| Compound | Space group | Case | Theory | Remark | Result |
|---|---|---|---|---|---|
| tetragonal V5WRu2 | I4/mmm | - | r²SCAN | - | states at the Fermi level 0.62 per eV per atom |
| monoclinic Li2HfO3 (lithium hafnate) | C2/c | Li-site Nd, site 4e at 0 0.24 0.25 | r²SCAN with HSE06 band edges | - | emission width at 300 K (hole capture at charge +1) 0.66 eV |
| WMoSSe3 | P21/m | - | r²SCAN+D3(BJ) | doubtful | mean electron mass 0.84 electron masses |
| orthorhombic MgScPt | Cmcm | -4.5% biaxial strain in the (001) plane | HSE06 | - | volume 18 Å³ per atom |
| TiHf3Mo2C3 | P3m1 | on the lattice of TiNb3Mo2C3 | LDA | - | density of states within about 0.2 eV of the Fermi level 0.971 states/eV per atom |
| CoRhPd2 | P-6m2 | - | r²SCAN | - | volume 14 Å³ per atom |
| monoclinic hafnium dioxide | P2_1/c | Y–Y defect pair (Y(Hf)–Y(Hf)) | HSE06 | - | binding energy (positive if they attract) (Y_Hf(0) + Y_Hf(0) → Y_Hf–Y_Hf(0)) 0.34 eV; binding energy (positive if they attract) (Y_Hf(-1) + Y_Hf(0) → Y_Hf–Y_Hf(-1)) 0.14 eV; binding energy (positive if they attract) (Y_Hf(-1) + Y_Hf(-1) → Y_Hf–Y_Hf(-2)) -0.19 eV |
| hexagonal LaInBi2 | P6/mmm | - | BEEF-vdW | doubtful | density of states within about 0.4 eV of the Fermi level 0.306 states/eV per atom |
| Ta3S2(010)/TbMg(100) | - | - | r²SCAN+rVV10 | - | work of separation 2.10 J/m²; shortest distance across 2.56 Å; contact potential 2.02 eV |
| trigonal Y2CN2O2 | P-3m1 | +1.5% biaxial strain in the (0001) plane | PBEsol | - | lowest optical phonon at the zone centre (negative if imaginary) 121.1 cm⁻¹; mean lattice thermal conductivity at 300 K 7.354 W/(m K); lattice thermal conductivity across the c axis at 300 K 8.363 W/(m K); lattice thermal conductivity along the c axis at 300 K 5.335 W/(m K); mean lattice thermal conductivity at 300 K with a single isotope of each element 7.356 W/(m K) |
| hexagonal CePuCl6 | P-6 | - | r²SCAN+U | - | hole mass (along c) 15 m_e |
| orthorhombic Sc2Ni2Sn | Cmmm | - | r²SCAN | - | permittivity at 633 nm (ε1) -0.58; permittivity at 633 nm (ε2) 14 |
| NaSbO3/LaAlxGa1−xO3 (x = 0.75) interface (substrate: SrTiO3(001)) | - | - | a dielectric-dependent hybrid with spin–orbit coupling | - | hole barrier from the first layer into the second -0.817 eV; calculated first layer's gap 3.315 eV; calculated second layer's gap 5.483 eV |
| InGeTe2 | R-3m | (11-20) surface, 8.5 Å film | r²SCAN | - | mean distance to the nearest neighbour 2.829 Å; distance between the film's outermost nuclei 6.882 Å; shortest distance between two atoms 2.749 Å |
| NaAgAsCl6 | C2 | - | PBEsol | - | lowest optical phonon at the zone centre (negative if imaginary) 39.21 cm⁻¹ |
| Mo8Cr | I4/mmm | - | MS1 | doubtful: it includes the strain energy of another functional's geometry | energy of formation 0.0 eV per atom |
| orthorhombic Ta3NbRu3Co | Amm2 | +3% shear strain between [100] and [001] | PET-OMat-S (machine-learned potential) | - | energy relative to the unstrained cell 2.274 meV/atom; shear stress 1.525 GPa |
| MnFe6Ge6 | P6/mmm | - | r²SCAN | - | largest atomic moment 3.96 μB; magnetisation 1.13 T; size of the spin polarisation at Fermi level 13 %; lead of parallel spins over the best other order 7 meV per magnetic atom |
| monoclinic MgZn2Se3 | Cc | Mg monovacancy | r²SCAN with HSE06 band edges | - | transition level above valence band (-1/-2) 1.41 eV; transition level below conduction band (-1/-2) 1.38 eV |
| tetragonal Mg30NiFeO32 | P4/mmm | - | HSE06 | - | calculated band gap 3.6 eV |
| triclinic TlPO4·H2O | P-1 | - | r²SCAN shifted to the HSE06 gap | - | refractive index at 589 nm (nearly perpendicular to the ac plane) 1.80; refractive index at 589 nm (at 13° from a) 1.83; refractive index at 589 nm (at 9° from c) 1.84 |
| cubic Al4SbAs3 | P-43m | - | r²SCAN with spin–orbit coupling | The undoped crystal's own electrons and holes change the coefficient by 10 μV/K or more up to 10¹⁸ per cm³ at 900 K, and the second set's often at heavier doping and lower temperature too. Those values hang on the gap, and on giving electrons and holes the same relaxation time. r2SCAN usually makes a gap too narrow. HSE06 gives these bands a gap of 1.21 eV | undoped Seebeck coefficient (600 K) -294 μV/K; undoped Seebeck coefficient (900 K) -176 μV/K |
| monoclinic Ca3Cu2In3 | C2/m | - | r²SCAN | - | elastic constant (C46) -0.6 GPa |
| monoclinic AgCuSnTe3(001) slab | P2_1/m | CuTe termination above CuTe | r²SCAN+rVV10 | - | work function 5.1 eV |